DFT results

Task: estimate the MACE-MPA-0 (machine-learned potential) result for Ca4HfPtO8 in P2/m.
Answer: unit cell volume (14 atoms) 184.0 Å³

Q: What does SevenNet-l3i5 (machine-learned potential) give for Rh3Cu3Al2 in R-3m?
A: The unit cell volume (hexagonal axes) is 325.3 Å³, the number of atoms in the cell is 24 and the volume per atom is 13.55 Å³.